crystal & space group & case & theory & result \\
\hline
AlCsSSe & Ama2 & +1% uniaxial deformation along [001] & r²SCAN & wavenumber of the lowest-lying optical phonon at the Brillouin zone centre (negative if imaginary) 28.26 1/cm; ⟨ε_∞⟩ 3.164; orientationally averaged refractive index in the long-wavelength limit 1.779 \\
BaMg₄Sr & Imm2 & lattice parameters set to BaSrAl₄ values & HISS & density of states within about 0.2 eV of the Fermi energy 0.587 states/eV per atom \\
Ir₅Re & Cmmm & (001) plane strained biaxially by +3% & LDA & density of states within about 0.2 eV of the Fermi energy 0.818 states/eV per atom; strain energy per atom 47.02 meV/atom; ⟨σ_∥⟩ (tension positive) 17.23 GPa \\
GeO₄Th & I4₁/a & (101) facet, O-terminated, with Ge beneath, from the bulk band edges & HSE06 & conduction band minimum below the vacuum level 2.44 eV \\
HfPd2Pt & I4/mmm & - & r²SCAN & Hf 5d partial density of states at the Fermi level per eV per Hf atom 0.47; Pd 4d partial density of states at the Fermi level per eV per Pd atom 0.13; Pt 5d partial density of states at the Fermi level per eV per Pt atom 0.23 \\
K2O & P42/mnm & - & HSE06 & calculated minimum direct band gap 1.871 eV \\
Cr₂MnO₆Ti & R3 & - & r2SCAN+U & local magnetic moment on Mn -4.06 Bohr magnetons \\
cubic KCl (100) with a half-Heusler YPtSb (110) overlayer & - & - & r2SCAN+rVV10 & work of separation 0.563 J/m2; smallest cross-interface atomic separation 2.81 Å; interface dipole potential 1.44 eV \\
CsAuO2 & Cmcm & - & r2SCAN+SOC & r2SCAN gap with SOC 2.02 eV \\
Ga2SeS2 & Imm2 & at 300 K & r²SCAN & third-order force as a percentage of the second-order force for classical thermal displacements 18; 4ph percentage of the scattering rate of heat-carrying modes 17; percentage contribution of tunneling to thermal conductivity 1 \\
RbS₂Sb & P-1 & hole self-trapping & r2SCAN+rVV10 & trapping energy 0.34 eV; energy level above the valence band maximum 0.98 eV; lattice deformation energy 0.64 eV; hopping energy barrier E_hop 0.12 eV \\
C₃H₄KN₇O & P2₁ & - & r2SCAN and r2SCAN+rVV10 & highest polar longitudinal optical phonon frequency 3509 1/cm \\
Ra3Sb2S8 & P-3m1 & - & r2SCAN+rVV10 & ΔH_f -1.27 eV/atom \\
C₁₈H₂₀N₆O₁₀ & C2 & - & r2SCAN+rVV10 & shear modulus 7.4 GPa; tensile modulus 19.6 GPa; lateral contraction ratio ν 0.32; theoretical density 1.62 g/cc; bulk modulus (K) 16.2 GPa; universal elastic anisotropy (A_U) 1.7 \\
HNaSe & Amm2 & - & rev-vdW-DF2 & wavenumber of the lowest-lying optical phonon at the Brillouin zone centre (negative if imaginary) 27.98 1/cm \\
AgBGeO₄ & I-4 & - & MACE-MPA-0+D3(BJ) (machine-learned potential) & bulk modulus K 115 GPa \\
Co₈GeMn₄Si₃ & R-3m & - & r²SCAN & density of states at the Fermi level 0.27 per eV per atom \\
Ag₂Cl₉K₃Pd & P-3m1 & - & r2SCAN+rVV10 & −ε′/ε″ (633 nm) 0.54; opaque-surface solar absorptance α_sol 59 %; VLT (10 nm film) 78 %; spectral width of the indefinite-permittivity range 0.00 eV; mean imaginary part of the interband dielectric function from 800 to 2500 nm 16 \\
LiBeP & F-43m & - & RPA@r2SCAN & ΔH_f -0.62 eV/atom \\
MnO₄W & P-1 & lattice parameters set to CuWO₄ values & PBEsol+DMFT & largest persistent d-electron local moment in the paramagnet 4.759 Bohr magnetons; highest instantaneous on-site magnetic moment of the d electrons 4.785 Bohr magnetons \\
C₁₁H₄F₃NS & P-1 & - & r2SCAN+rVV10 & m* of holes at 25° from the normal to (100) 3.2 m_e; effective hole mass m_h parallel to [1−1−1] 4.7 m_e; effective mass of holes at an angle of 9° to [01−1] 12 m_e \\
C₂CsInO₆ & R-3 & - & r2SCAN shifted to the HSE06 gap & n(E ⊥ c) at 589 nm 1.69; index of refraction along c at a wavelength of 589 nm 1.53 \\
Ca₈H₂OSb₄ & I4/mmm & - & r²SCAN & in-plane (ab) hole effective mass 1.1 m_e; m*_h,∥c 0.23 m_e \\
CdIn₂O₆Si & R3 & - & r²SCAN & length of lattice vector a 5.412 Å; c 26.47 Å; theoretical density 6.917 g/cc; average nearest-neighbour interatomic distance 1.911 Å \\